- CoO2 (cobalt dioxide) [No. 62], double counting: following, kelvin: 600: PBEsol+DMFT at 600 K DMFT magnetic-ion character of the band-edge states (lesser of the two edge values, 0 if there is no gap or a broad band defines it) 0.0 %, electronic heat capacity coefficient by DMFT 10.5 mJ/(mol K²)
- TaBe2B2 [I4/mmm]: PBEsol, harmonic, at constant volume harmonic Cv(298 K) from PBEsol 80.0 J/(mol K)
- Ba3Al2As4 [Pnma]: a learned potential, harmonic, at constant volume, on a structure that the potential relaxed and DFT didn't harmonic heat capacity at 298 K by a learned potential 211.5 J/(mol K)
- W2Te3O15 [No. 15]: r2SCAN, harmonic DFT (r2SCAN) vibrational entropy at T = 298 K 338 J/(mol K), minimum r2SCAN phonon frequency at cell-doubling zone-boundary points (negative if imaginary) 26 cm-1, frequency of the top phonon branch at Γ at the r2SCAN level, ignoring LO-TO splitting 1061 cm-1, mean vibrational frequency from the r²SCAN functional 409 cm-1, E_ZPE (r2SCAN) 76.1 meV per atom, phonon ω_min (r2SCAN, negative if imaginary, else 0) 0 cm-1
- CsV3O6(SeO3)(TeO3) [No. 173]: r2SCAN, harmonic r2SCAN ratio of the top to the bottom of the first phonon gap (1 if gapless) 1.08, E_ZPE (r2SCAN) 71.6 meV per atom, DFT (r2SCAN) vibrational entropy at T = 298 K 367 J/(mol K)
- Cs2NaRhF6 [No. 225]: a learned potential, harmonic, at constant volume, on a structure that the potential relaxed and DFT didn't harmonic heat capacity at 298 K by a learned potential 218 J/(mol K)
- Be (beryllium) [No. 164]: r2SCAN with the coupling to phonons Sommerfeld constant γ from r2SCAN 0.11 mJ/(mol K²) [experiment: Be (hex, P63/mmc): Sommerfeld coefficient = 0.17 mJ/(mol K²)]
- CaMgGe [No. 216]: PET-OMAD-S (machine-learned potential) average linear thermal expansion coefficient at room temperature 15.02 ×10⁻⁶ K⁻¹, macroscopic Grüneisen parameter at room temperature 1.269, isobaric heat capacity at room temperature 71.76 J/(mol K), standard entropy at 298.15 K 98.31 J/(mol K)
- A15 Nb3Ir: DFT (PBEsol) lowest zone-centre optic mode frequency (negative when imaginary) 109.9 cm-1, average linear thermal expansion coefficient at room temperature 5.421 ×10⁻⁶ K⁻¹, macroscopic Grüneisen parameter at room temperature 1.634, isobaric heat capacity at room temperature 97.04 J/(mol K), standard entropy at 298.15 K 132.72 J/(mol K)
- dolomite CaMgC2O6 [No. 148]: DFT (PBEsol) lowest zone-centre optic mode frequency (negative when imaginary) 150.8 cm-1, average linear thermal expansion coefficient at room temperature 8.979 ×10⁻⁶ K⁻¹, macroscopic Grüneisen parameter at room temperature 1.011, isobaric heat capacity at room temperature 157.5 J/(mol K), standard entropy at 298.15 K 157.3 J/(mol K) [experiment: linear thermal expansion coefficient = 10.3 10⁻⁶/K (dolomite, 293 to 473 K), Grüneisen parameter = 1.06 (dolomite, 298 K), heat capacity = 37.262 cal/(mol K) (dolomite, 298 K), standard entropy = 37.1 cal/(mol K) (dolomite, 298 K)]
- hexagonal lanthanum oxysulfide (La2O2S) [No. 164]: PET-OMAD-S (machine-learned potential) average linear thermal expansion coefficient at room temperature 7.412 ×10⁻⁶ K⁻¹, macroscopic Grüneisen parameter at room temperature 1.042, isobaric heat capacity at room temperature 114.00 J/(mol K), standard entropy at 298.15 K 147.85 J/(mol K) [experiment: linear thermal expansion coefficient = 3 10⁻⁶/K (hexagonal, single crystal, in the basal plane)]
- ScAlN2 [No. 160]: PET-OMAD-S (machine-learned potential) lowest zone-centre optic mode frequency (negative when imaginary) 165.8 cm-1, average linear thermal expansion coefficient at room temperature 3.759 ×10⁻⁶ K⁻¹, CTE perpendicular to c at room temperature 5.290 ×10⁻⁶ K⁻¹, CTE ∥ c at room temperature 0.696 ×10⁻⁶ K⁻¹, macroscopic Grüneisen parameter at room temperature 0.787, isobaric heat capacity at room temperature 69.44 J/(mol K)
- CLYC (cesium lithium yttrium chloride) (Cs2LiYCl6): PBEsol, harmonic S_vib (298 K, PBEsol) 428 J/(mol K), lowest phonon frequency at cell-doubling q-points (PBEsol, negative if imaginary) 35 cm-1, GGA-PBEsol frequency of the top Gamma-point phonon excluding the LO shift 281 cm-1, average phonon frequency (PBEsol) 127 cm-1, ZPE (PBEsol) 23.7 meV per atom, ratio of upper to lower edge frequency of the lowest phonon band gap (PBEsol, 1 if no gap) 1.08
- PoTe [No. 225]: PBEsol, harmonic, at constant volume harmonic Cv(298 K) from PBEsol 49.4 J/(mol K)
- hcp hafnium (Hf): DFT (PBEsol) lowest zone-centre optic mode frequency (negative when imaginary) 79.79 cm-1, average linear thermal expansion coefficient at room temperature 6.388 ×10⁻⁶ K⁻¹, macroscopic Grüneisen parameter at room temperature 1.145, isobaric heat capacity at room temperature 25.18 J/(mol K), standard entropy at 298.15 K 44.94 J/(mol K) [experiment: linear thermal expansion coefficient = 6 10⁻⁶/K (hcp, 273 to 373 K), Grüneisen parameter = 0.98, heat capacity = 26.1 J/(mol K) (hcp, 293 K), standard entropy = 43.56 J/(mol K) (hcp, 298.15 K)]
- YAu2Si2 [No. 139]: PBEsol, harmonic, at constant volume harmonic Cv(298 K) from PBEsol 115.5 J/(mol K)
- Al [Fm-3m]: PET-OMAD-S (machine-learned potential) average linear thermal expansion coefficient at room temperature 17.59 ×10⁻⁶ K⁻¹, macroscopic Grüneisen parameter at room temperature 1.842, isobaric heat capacity at room temperature 23.43 J/(mol K), standard entropy at 298.15 K 26.49 J/(mol K) [experiment: linear thermal expansion coefficient = 23.9 10⁻⁶/K (face-centered cubic), Grüneisen parameter = 2.17 (fcc), heat capacity = 24.4 J/(mol K) (293 K), standard entropy = 28.33 J/(mol K) (298.15 K)]
- K3BaBiTe [No. 187]: a learned potential, quasi-harmonic to first order, at constant pressure, on a structure that the potential relaxed and DFT didn't constant-pressure heat capacity at room temperature from a machine-learning potential 157.2 J/(mol K)
- Hf2TcIr [No. 225]: r2SCAN, harmonic r2SCAN ratio of the top to the bottom of the first phonon gap (1 if gapless) 1, E_ZPE (r2SCAN) 28.3 meV per atom, DFT (r2SCAN) vibrational entropy at T = 298 K 137.6 J/(mol K)
- K2HF [No. 123]: PET-OMAD-S (machine-learned potential) average linear thermal expansion coefficient at room temperature 38.34 ×10⁻⁶ K⁻¹, macroscopic Grüneisen parameter at room temperature 1.389, isobaric heat capacity at room temperature 87.52 J/(mol K), standard entropy at 298.15 K 121.64 J/(mol K)
- otavite (cadmium carbonate) (CdCO3): PET-OMAD-S (machine-learned potential) lowest zone-centre optic mode frequency (negative when imaginary) 89.21 cm-1, average linear thermal expansion coefficient at room temperature 10.24 ×10⁻⁶ K⁻¹, macroscopic Grüneisen parameter at room temperature 1.208, isobaric heat capacity at room temperature 82.25 J/(mol K), standard entropy at 298.15 K 97.95 J/(mol K) [experiment: linear thermal expansion coefficient = 19 10⁻⁶/K (along c), heat capacity = 82 J/(mol K) (298 K), standard entropy = 103.9 J/(mol K) (otavite, 298.15 K, low-temperature heat capacity)]
- Th2CN [No. 166]: r2SCAN, quasi-harmonic to first order, at constant pressure, with the electrons' part, if any heat capacity at constant pressure at room temperature (r2SCAN) 92.4 J/(mol K)
- Ba2NF [No. 59], temperature: 300: self-consistent phonons (a learned potential corrected by PBEsol, on DFT's structure as the potential relaxed it when warm) SCPH phonon free energy at room temperature using a machine-learned potential corrected to PBEsol -39.1 meV per atom, vibrational entropy at room temperature (SCPH, PBEsol-corrected ML potential) 153.6 J/(mol K)
- CsCl-type LuHg [No. 221]: DFT (PBEsol) average linear thermal expansion coefficient at room temperature 13.12 ×10⁻⁶ K⁻¹, macroscopic Grüneisen parameter at room temperature 1.788, isobaric heat capacity at room temperature 51.38 J/(mol K), standard entropy at 298.15 K 106.22 J/(mol K)